Computed values

According to DFT-r2SCAN, Au1 Rh1 Sc1 Zr1 in P4mm has a magnetization M of 0.00 μB/atom.
At the r2SCAN+rVV10 level, Am1 Au1 Br6 in C2/m shows a magnetization M of 0.00 μB/atom.